Computed values

formula, symmetry, case, method, remark, result
Sc4SnGeC2, P-6m2, -, r2SCAN, -, CIE L* 79; CIELAB a* -2; b* 10; CIELAB chroma 10
C₂H₆N₄Se₂, P2₁/c, under 1.5 GPa, BEEF-vdW, -, reciprocal of the direction-averaged inverse hole effective mass 1.481 m_e
K₃Na₂SnP₃, Cmce, "interstitial P (Pᵢ), at the chemical potential limit most favorable to the defect", r²SCAN+rVV10 with HSE06 band edges, further charges may be stable, defect formation energy at mid-gap 1.26 eV
RhPO₄, Imma, electron transport, HSE06 + spin-orbit coupling, -, Seebeck coefficient at room temperature and a carrier concentration of 1e+18 cm⁻³ -656 μV K⁻¹; Seebeck coefficient at room temperature and a carrier concentration of 1e+19 cm⁻³ -459 μV K⁻¹; Seebeck coefficient at room temperature and a carrier concentration of 1e+20 cm⁻³ -270 μV K⁻¹; Seebeck coefficient at room temperature and a carrier concentration of 1e+21 cm⁻³ -89 μV K⁻¹
YFeO₃, R3m, -, r2SCAN, -, B_0 170 GPa
UCo₂P₂, P4/nmm, -, r2SCAN, -, electronic density of states N(E_F) with SO coupling 0.45 per eV per atom
Bi4SbS7, Cm, 121Sb Mössbauer spectrum, r²SCAN+rVV10, -, Sb IS vs. InSb -7.38 mm/s; signed quadrupole coupling constant (QCC) of Sb -3.53 mm/s; Sb-site V_zz 8.04 ×10²¹ V/m²; η_Q(Sb) 0.50
Ra₃PbS₄, Pmmm, -, r²SCAN + spin-orbit coupling, -, r2SCAN gap with SOC 1.85 eV